formula & symmetry & system & theory & remark & result \\
\hline
monoclinic LuCuSe$_2$ & No. 12 & - & PET-OMAD-S (machine-learned potential) & - & mean atomic volume 21.3 A^3/atom \\
triclinic Tl$_3$B$_3$S$_{10}$ & No. 2 & - & r2SCAN meta-GGA & - & 45 component of the elastic stiffness tensor in Voigt notation 4.6 GPa; 46 component of the elastic stiffness tensor in Voigt notation -5.9 GPa; 56 component of the elastic stiffness tensor in Voigt notation -3.4 GPa \\
orthorhombic BaSrZr$_2$O$_6$ & No. 65 & - & r2SCAN meta-GGA & - & splitting of the top two valence bands 0.00 eV \\
Cs2RaBr4 & I-42d & - & r2SCAN+rVV10 & - & E above hull 16 meV/atom; cohesion energy 3.55 eV per atom; crystallographic density D$_x$ 4.89 g/cm^3; spin-orbit-corrected formation energy per atom -2.234 eV per atom \\
Mg2MnO3 & Immm & - & r2SCAN+U & - & mean atomic volume 9.9 A^3/atom \\
cubic Ca$_3$Rh$_4$Ga$_4$ & No. 217 & - & r2SCAN meta-GGA & - & mean atomic volume 19.9 A^3/atom \\
non-crystalline (ZnO)$_{0.769}$(SnO$_2$)$_{0.205}$(In$_2$O$_3$)$_{0.026}$ & - & - & r2SCAN+rVV10 & a learned potential made the glass & mass density ρ$_m$ 5.95 g/cm^3 \\
LuNi0.5Rh0.5O3 & Pnma & random alloy & r2SCAN+U & - & mean atomic volume 10.8 A^3/atom \\
monoclinic Sc$_2$HfO$_5$ & No. 15 & - & GGA-PBEsol & - & lowest zone-center optical phonon frequency (negative if imaginary) 107.3 cm^-1; direction-averaged optical dielectric constant 4.650; orientationally averaged refractive index in the long-wavelength limit 2.156 \\
tetragonal ZnMnSnO$_4$ & No. 91 & at 600 K & r2SCAN+U & - & a-axis lattice thermal conductivity 3.1 W m-1 K-1; phonon thermal conductivity along b 3.1 W m-1 K-1; c-axis lattice thermal conductivity 3.5 W m-1 K-1 \\
orthorhombic BaSr$_2$Li$_4$ & No. 71 & - & GGA-PBEsol & without LO-TO splitting & highest Γ-point phonon frequency 285 cm^-1 \\
monoclinic V$_4$WMn & No. 10 & - & r2SCAN meta-GGA & - & average partial charge on vanadium by Bader partitioning 0.44 e; average partial charge on tungsten by Bader partitioning -1.05 e; average partial charge on manganese by Bader partitioning -0.71 e \\
orthorhombic Nd$_2$NCl$_2$F & No. 72 & hydrogen at an interstitial site & the study of a defect in HSE06 (with r2SCAN's lattice and size correction) & 4f levels left out & acceptor transition level of the defect above the valence band maximum (HSE06) 2.93 eV; deepest defect energy level above the VBM or below the CBM, whichever is closer (DFT-HSE06) 0.97 eV; interstitial H donor level below the CBM (HSE06) 0.97 eV; HSE06 ΔE$_{form}$(H_i, q = +1) at the top of the valence band with the chemical potential taken from H$_2$ gas -1.32 eV \\
hexagonal LaNi$_3$Zn$_2$ & No. 191 & - & r2SCAN meta-GGA & - & absorption cross section per unit volume of a small sphere in water from 400 to 700 nm 19 μm²/μm³; absorption cross section per unit volume of a small sphere in water from 700 to 1350 nm 4.2 μm²/μm³ \\
orthorhombic SrAg$_3$Zn$_2$ & No. 63 & - & r2SCAN meta-GGA & - & mean Sr Bader volume 21.2 Å^3; mean Ag Bader volume 23.5 Å^3; mean Zn Bader volume 17.0 Å^3 \\
monoclinic Mg$_3$Zn$_2$O$_5$ & No. 12 & -1.5% biaxial strain in the (010) plane & MACE-MPA-0 (machine-learned potential) & - & lowest zone-center optical phonon frequency (negative if imaginary) 132.6 cm^-1 \\
K3TlAs2 & Ibam & - & r2SCAN+rVV10 & - & E above hull 28 meV/atom; cohesion energy 2.33 eV per atom; crystallographic density D$_x$ 3.87 g/cm^3; spin-orbit-corrected formation energy per atom -0.463 eV per atom \\
tetragonal CaTiO$_3$ & No. 140 & positive charge carriers (holes) & r2SCAN with spin–orbit coupling & - & maximum power factor divided by relaxation time at 300 K 30 ×10¹⁰ W/(m K² s); maximum power factor divided by relaxation time at 600 K 63 ×10¹⁰ W/(m K² s); maximum power factor divided by relaxation time at 900 K 82 ×10¹⁰ W/(m K² s) \\
monoclinic YCuW2O8 & P2/c, monoclinic & - & HSE06 hybrid DFT & - & theoretical band gap E$_g$ 2.45 eV \\
pectolite (NaCa$_2$Si$_3$O$_8$(OH)) & - & hydrogen-site vacancy, in the growth that favours it most & r2SCAN with HSE06 band edges & - & ΔH$_f$ (E$_F$ = E$_{VBM}$ + E$_g$/2) 0.07 eV \\
tetragonal Ti$_5$Ru$_4$Rh & No. 123 & - & r2SCAN meta-GGA & - & reflectivity for light of wavelength 450 nm 61 %; reflectivity for light of wavelength 550 nm 56 %; reflectivity for light of wavelength 633 nm 56 %; reflectivity for light of wavelength 650 nm 56 % \\
monoclinic Fe$_5$CoGe$_6$ & No. 10 & (010)-oriented surface, outermost layer Fe$_5$CoGe$_2$, subsurface 4 Ge & r2SCAN meta-GGA & - & work function Φ 4.98 eV \\
orthorhombic CaS$_3$ & No. 41 & - & r2SCAN meta-GGA & doubtful & direction-averaged optical dielectric constant 5.506; orientationally averaged refractive index in the long-wavelength limit 2.347 \\
orthorhombic Fe$_2$RuGe & No. 47 & - & r2SCAN meta-GGA & - & absorption cross section per unit volume of a small sphere in water from 400 to 700 nm 12 μm²/μm³; absorption cross section per unit volume of a small sphere in water from 700 to 1350 nm 3.8 μm²/μm³ \\
monoclinic Ba$_2$TeSe$_5$ & No. 8 & (110)-oriented surface, outermost layer Se, subsurface BaSe$_2$, from the bulk band edges & HSE06 hybrid DFT & - & surface electron affinity 4.15 eV \\
cubic In$_7$AlAs$_8$ & No. 216 & - & r2SCAN meta-GGA & - & mean atomic volume 27.7 A^3/atom \\
Rb3Ag2SnCl9 & P-3m1 & - & HSE06 hybrid DFT & - & theoretical smallest direct gap 0.81 eV; theoretical energy gap including spin-orbit interaction 0.55 eV; theoretical E$_g$^dir (with SOC) 0.79 eV \\
2D heterostructure W$_{0.75}$Mo$_{0.25}$Te$_2$/PtTe$_2$ & - & - & HSE06 with r2SCAN's spin-orbit shift & - & theoretical band gap E$_g$ of PtTe$_2$ 0.646 eV; theoretical band gap E$_g$ of W0.75Mo0.25Te2 1.22 eV \\
monoclinic FeTa$_2$S$_6$ & No. 8 & at 300 K & r2SCAN+rVV10 & - & median v$_g$ of heat-carrying phonons along the κ$_{max}$ direction 2.7 km s⁻¹; median relaxation time of heat-carrying phonons along the highest-κ direction 45 ps \\
monoclinic Mg$_3$Al$_{14}$O$_{24}$ & No. 8 & positive charge carriers (holes) & HSE06 with spin–orbit coupling & The holes are so heavy that they may hop rather than move in bands, which the calculation assumes & Seebeck coefficient at 600 K and a carrier concentration of 1e+18 cm⁻³ 745 μV/K; Seebeck coefficient at 600 K and a carrier concentration of 1e+19 cm⁻³ 546 μV/K; Seebeck coefficient at 600 K and a carrier concentration of 1e+20 cm⁻³ 347 μV/K; Seebeck coefficient at 600 K and a carrier concentration of 1e+21 cm⁻³ 137 μV/K \\
trigonal RbKCeCl$_6$ & No. 163 & - & r2SCAN+rVV10 & - & mean Rb Bader volume 28.8 Å^3; mean K Bader volume 21.8 Å^3; mean Ce Bader volume 17.6 Å^3; mean Cl Bader volume 36.9 Å^3 \\
triclinic C$_7$H$_8$AuBrN$_2$ & No. 2 & - & r2SCAN+rVV10 & - & 24 component of the elastic stiffness tensor in Voigt notation -2.7 GPa; 25 component of the elastic stiffness tensor in Voigt notation -2.0 GPa; 26 component of the elastic stiffness tensor in Voigt notation -0.4 GPa; 34 component of the elastic stiffness tensor in Voigt notation 5.5 GPa; 35 component of the elastic stiffness tensor in Voigt notation 2.8 GPa; 36 component of the elastic stiffness tensor in Voigt notation 0.6 GPa \\